Simulation summary

Pt9InSn2 in P4/mmm was studied in DFT (r2SCAN), where its reflectance at a wavelength of 450 nm equals 59 %, its reflectance at a wavelength of 550 nm equals 66 %, its reflectance at a wavelength of 633 nm equals 64 % and its reflectance at a wavelength of 650 nm equals 64 %. LaFeO<sub>4</sub> (lanthanum iron oxide) in I4<sub>1</sub>/amd, no. 141 was studied in r²SCAN+U, where its occupation n_2p per O atom equals 4.7 and its centroid of the occupied O 2p PDOS (E<sub>VBM</sub> = 0) equals -2.93 eV. Within DFT (r2SCAN), K<sub>3</sub>SmGa<sub>3</sub>B<sub>12</sub>S<sub>12</sub>I in P6<sub>3</sub>22, no. 182 (temperature: 300 K) is found to have an a-axis lattice thermal conductivity of a single 100 nm grain of 0.35 W/(m K), a single-grain lattice thermal conductivity κ<sub>l</sub> (b axis, 100 nm grain) of 0.35 W/(m K) and a grain-interior phonon thermal conductivity parallel to c at 100 nm grain size of 0.65 W/(m K). intermetallic Co<sub>7</sub>Ir<sub>3</sub> in C2/m, no. 12 was studied in DFT (r2SCAN), where its first-neighbor distance r(Co–Ir) equals 2.53 Å and its first-neighbor distance r(Co–Co) equals 2.54 Å.